MgZnTe2 (magnesium zinc telluride) in P3m1 by DFT-PBE -> unit cell volume 128.1 Å³, number of formula units Z 1
Ru2FePd5 in I4/mmm by DFT-r2SCAN (remark: not the ground state; doubtful) -> unit cell volume 229.9 Å³, number of atoms in the cell 16
intermetallic Ba3La6CoIr2 in P-31m by DFT-r2SCAN -> unit cell volume 472.2 Å³, number of atoms in the cell 12
Hf9N10H2 in P-1 by DFT-r2SCAN -> unit cell volume 235.8 Å³, number of atoms in the cell 21
Rb2Na2BaF7 in C2/m by DFT-r2SCAN -> unit cell volume 409.9 Å³, number of atoms in the cell 24, volume per atom 17.08 Å³
CoCrWO6 (cobalt chromium tungsten oxide) in P4_2nm by r²SCAN+U -> unit cell volume (Z = 2) 180.7 Å³
PtNiSi2 (platinum nickel silicide) in Pm by DFT-PBEsol -> unit cell volume 214.8 Å³, number of atoms in the cell 16
Ag2Cs2I3Cl3 in Fmm2 by DFT-PBE -> unit cell volume (40 atoms) 1506 Å³
MgNiMnF6 (magnesium nickel manganese fluoride) in Cm by DFT-PBE -> unit cell volume 437.0 Å³, number of atoms in the cell 36
GdBiO4 (gadolinium bismuth oxide) in P2_1/c by DFT-r2SCAN -> unit cell volume 330.5 Å³, number of formula units Z 4, volume per atom 13.77 Å³
Sr2CaH6 (strontium calcium hydride) in Pnma by DFT-r2SCAN -> unit cell volume (36 atoms) 497.2 Å³, volume per atom 13.81 Å³
Ge5Si3 in P3m1 by GFN1-xTB (tight binding) -> unit cell volume 187.4 Å³, number of formula units Z 1
intermetallic Ta4MoW in Cmmm by DFT-PBEsol -> unit cell volume 202.0 Å³, number of formula units Z 2
intermetallic NbCu in P4/mmm by MACE-MPA-0 (machine-learned potential) -> unit cell volume (2 atoms) 30.41 Å³
Sr2TeI2 in P-3m1 by vdW-DF2 -> unit cell volume (Z = 1) 227.4 Å³
Ta6MnNi2 in I4/mcm by DFT-r2SCAN -> unit cell volume (36 atoms) 564.8 Å³
intermetallic Ta2RuAl in I4/mmm by PET-OMAD-S (machine-learned potential) (remark: doubtful: it relaxed to a cell whose proportions differ from the given one's by over 8%) -> unit cell volume (8 atoms) 126.6 Å³
Sc6WO12 in R-3 by MACE-MPA-0 (machine-learned potential) -> unit cell volume (hexagonal axes) 669.4 Å³, number of formula units Z 3
Ti3GaC in Pm-3m by DFT-r2SCAN -> unit cell volume 71.49 Å³, number of atoms in the cell 5
CsRbBr6 in P21/m by DFT-r2SCAN -> unit cell volume 611.7 Å³, number of atoms in the cell 16, volume per atom 38.23 Å³
Al2SrSb2O7 in R-3 by DFT-r2SCAN -> unit cell volume (hexagonal axes, 36 atoms) 578.9 Å³
FeSi2 (iron silicide) in Fm-3m by PET-OMat-S (machine-learned potential) -> unit cell volume 157.6 Å³, number of formula units Z 4
K4TlPu3O12 (potassium thallium plutonium oxide) in I4/m by r²SCAN+U -> unit cell volume 654.8 Å³, number of atoms in the cell 40
Hf3GeO8 in I-42m by r²SCAN+rVV10 -> unit cell volume 257.3 Å³, number of formula units Z 2
MnIn30HfO48 (manganese indium hafnium oxide) in R-3 by DFT-r2SCAN -> unit cell volume (hexagonal axes) 3137 Å³, number of atoms in the cell 240
Sc3Ir in Cmcm by DFT-r2SCAN -> unit cell volume (16 atoms) 341.0 Å³
intermetallic TaW2 in Fd-3m by PET-MAD-S 1.6 (machine-learned potential) -> unit cell volume 409.5 Å³, number of atoms in the cell 24
CdHg2ZnTe4 in R3m by DFT-PBEsol -> unit cell volume (hexagonal axes) 786.0 Å³, number of atoms in the cell 24, volume per atom 32.75 Å³
Ce2YScO6 (cerium yttrium scandium oxide) in P3m1 by MACE-MPA-0 (machine-learned potential) -> unit cell volume (10 atoms) 140.5 Å³
Sr2Cu3SnGe4 (strontium copper tin germanide) in P-4m2 by DFT-r2SCAN -> unit cell volume 199.3 Å³, number of atoms in the cell 10, volume per atom 19.93 Å³
ZrV2C2 (zirconium vanadium carbide) in Immm by DFT-PBEsol -> unit cell volume 120.5 Å³, number of atoms in the cell 10
intermetallic Ca6MgTl in R-3m by DFT-PBEsol -> unit cell volume (hexagonal axes) 794.2 Å³, number of formula units Z 3